Within r²SCAN+rVV10, Ba2ZnGeN in #11 is found to have an E_hull of 62 meV per atom, a cohesion energy of 3.60 eV atom⁻¹, an electronic DOS g(E_F) of 0.37 per eV per atom, an unrenormalised electronic heat capacity coefficient of 4.35 mJ/(mol K²) and a density of 5.37 g/cm^3.